Computed values

With DFT-r2SCAN, we obtain for TiVSn4 (space group I4/mcm) a conventional cell volume (Z = 4) of 524.4 Å³ and a volume per atom of 21.85 Å³.
With DFT (LDA), we obtain for Mn4CoPtNi4 (space group P4/m) (remark: not the ground state; doubtful) a conventional cell volume (Z = 1) of 107.6 Å³.
With MACE-MPA-0 (machine-learned potential), we obtain for InSbTe2 (space group P4/mmm) a conventional cell volume of 127.9 Å³ and a number of atoms in the cell of 4.
With DFT (LDA), we obtain for Al2NP (space group R3m) a conventional cell volume (hexagonal axes) of 175.9 Å³ and a number of formula units Z of 3.
Calculations on Ta2Al (space group P63/mmc) with DFT-r2SCAN yield a conventional cell volume of 101.9 Å³ and a number of atoms in the cell of 6.
With DFT (LDA), we obtain for KLaCu2Sb2 (space group C2/m) a conventional cell volume of 878.4 Å³ and a number of formula units Z of 6.
With DFT-r2SCAN, we obtain for Ti4CrMnInSb (space group Pmm2) a conventional cell volume of 137.9 Å³, a number of formula units Z of 1 and a volume per atom of 17.24 Å³.
With DFT-PBEsol, we obtain for WAlN2 (space group P3m1) a conventional cell volume of 44.10 Å³ and a number of formula units Z of 1.
With r²SCAN+rVV10, we obtain for Bi(HF)(BF4)2F (space group P21/m) a conventional cell volume (Z = 2) of 325.4 Å³.
Calculations on Ba2ZnAs2 (space group Ibam) with DFT-HSE06 yield a conventional cell volume of 615.4 Å³ and a number of atoms in the cell of 20.
With r²SCANh, we obtain for Cu12Sb4S13 (space group I-43m) a conventional cell volume of 1100 Å³, a number of formula units Z of 2 and a volume per atom of 18.97 Å³.
With DFT-PBEsol, we obtain for Sr2ZnCd3Ge2Si2 (space group C2) a conventional cell volume of 433.6 Å³, a number of formula units Z of 2 and a volume per atom of 21.68 Å³.
With DFT-r2SCAN, we obtain for Ti2Cu (space group I4/mmm) a conventional cell volume of 91.20 Å³ and a number of formula units Z of 2.
Calculations on double perovskite Sr2NdBiO6 with DFT-HSE06 yield a conventional cell volume of 309.2 Å³ and a number of formula units Z of 2.
With DFT-r2SCAN, we obtain for NbRuAs (space group Pnma) a conventional cell volume of 183.7 Å³, a number of formula units Z of 4 and a volume per atom of 15.31 Å³.
Calculations on YPdMgGe2 (space group I-4m2) with r²SCAN+SOC yield a conventional cell volume of 188.2 Å³ and a number of atoms in the cell of 10.
Calculations on Na2Mg2CSe (space group Pmm2) with PET-OMAD-S (machine-learned potential) yield a conventional cell volume of 130.2 Å³ and a number of formula units Z of 1.
With DFT-PBEsol, we obtain for ScP (space group P63/mmc) a conventional cell volume (4 atoms) of 89.64 Å³ and a volume per atom of 22.41 Å³.
Calculations on Ca6RuSb2 (space group P-62m) with r²SCAN+rVV10 yield a conventional cell volume of 258.3 Å³, a number of formula units Z of 1 and a volume per atom of 28.70 Å³.
Calculations on Hf2TiS6 (space group C2/m) with DFT (LDA) yield a conventional cell volume of 353.2 Å³ and a number of formula units Z of 2.
With r²SCAN+rVV10, we obtain for C9H6BrNO2 (space group P21/c) a conventional cell volume of 839.8 Å³ and a number of atoms in the cell of 76.
With BEEF-vdW, we obtain for ScPd2Cu (space group P4/mmm) a conventional cell volume (Z = 1) of 62.72 Å³.
Calculations on Ga2B2N2SbAs (space group Pm) with MACE-MPA-0 (machine-learned potential) yield a conventional cell volume of 114.2 Å³, a number of formula units Z of 1 and a volume per atom of 14.28 Å³.
Calculations on CdRhPdZn (space group F-43m) with DFT-HSE06 yield a conventional cell volume (16 atoms) of 243.6 Å³.
With r²SCAN+rVV10, we obtain for WTa3Te8 (space group P-6m2) a conventional cell volume of 326.3 Å³ and a number of formula units Z of 1.
With DFT-PBEsol, we obtain for Ca3Ga2As4 (space group C2/c) a conventional cell volume (Z = 4) of 852.3 Å³ and a volume per atom of 23.67 Å³.
With DFT-r2SCAN, we obtain for Rh2CdIn (space group P4/mmm) a conventional cell volume of 65.24 Å³ and a number of formula units Z of 1.
Calculations on Ag2TcI6 (space group R-3) with r²SCAN+rVV10 yield a conventional cell volume (hexagonal axes) of 891.5 Å³ and a number of atoms in the cell of 27.
Calculations on Sr2CaZn3 (space group P4/mmm) with BLYP yield a conventional cell volume (Z = 1) of 170.2 Å³.
Calculations on Rb2HgPdCl6 (space group I4/mmm) with r²SCAN+rVV10 yield a conventional cell volume (Z = 2) of 557.0 Å³ and a volume per atom of 27.85 Å³.
With Stillinger-Weber (force field), we obtain for Hg7S6Se (space group Imm2) a conventional cell volume (28 atoms) of 715.1 Å³.
With r²SCAN+rVV10, we obtain for FrNaCl2 (space group P4/nmm) a conventional cell volume of 261.6 Å³, a number of atoms in the cell of 8 and a volume per atom of 32.70 Å³.